Compound	Symmetry	Theory	Result
tetragonal caesium superoxide	No. 139	DFT-PBE	conventional cell volume 147.0 Å³; number of formula units Z 2; volume per atom 24.50 Å³
Al₂As₃In₂N	No. 115	GFN1-xTB (tight binding)	conventional cell volume (8 atoms) 167.5 Å³
Ge₅SnV₃	No. 5	DFT-r2SCAN	conventional cell volume 275.3 Å³; number of atoms in the cell 18
GaF (gallium(I) fluoride)	No. 74	rVV10	conventional cell volume (Z = 4) 141.0 Å³
BaSnF4	P4/nmm	r2SCAN+rVV10	conventional cell volume 200.8 Å³; number of atoms in the cell 12; volume per atom 16.73 Å³
Li2LuBiS4	C2/m	DFT-PBEsol	conventional cell volume 318.1 Å³; number of formula units Z 2
spinel manganous ferrite	No. 227	revPBE	conventional cell volume (56 atoms) 620.5 Å³
Ag₁₆Ge₇O₂₄Si	No. 1	DFT-HSE06	conventional cell volume 699.4 Å³; number of formula units Z 1